- GaMn (space group R-3m, #166): r²SCAN magnetic moment per formula unit 0.00 μB
- La2Ni3PdSb4 (space group Pccm): r²SCAN magnetic moment per formula unit 0.00 μB
- Cu5Co3PtNi (space group P4mm): LDA (VWN) (remark: another spin order may be lower) magnetic moment per formula unit 5.25 μB
- IrNiCl₆ (space group C2, #5): r2SCAN+rVV10 magnetic moment per formula unit 1.00 μB
- NaFeS2O8 (space group C2/m): PBE (remark: other calculations of this phase find no net moment) magnetic moment per formula unit 5.00 μB
- NaCdSb (space group Pbca): r²SCAN magnetic moment per formula unit 0.00 μB
- GeO₂ (space group P2/m, #10): r2SCAN+rVV10 magnetic moment per formula unit 0.00 μB
- ThBi₂O₄S (space group P2/m, #10): r²SCAN magnetic moment per formula unit 0.00 μB
- K2PdP2 (space group Cmcm): r2SCAN+rVV10 (remark: the magnetic order is undecided) magnetic moment per formula unit 0.63 μB
- YHf2W6 (space group P-3m1): PBE magnetic moment per formula unit 0.00 μB
- MnBPb (space group P2₁/m, #11): PBEsol+SOC (remark: another spin order may be lower) magnetic moment per formula unit 3.11 μB
- La3Fe2Ni13 (space group Cmmm): r²SCAN magnetic moment per formula unit 10.24 μB